Simulation summary

Task: estimate the DFT (PBEsol) result for Sc4Zn (space group I4/mmm).
Answer: unit-cell volume 215.6 Å³ and number of atoms in the cell 10

Task: estimate the DFT (PBEsol) result for MgTiCdGa (space group Pmmm).
Answer: unit cell volume 69.53 Å³ and number of atoms in the cell 4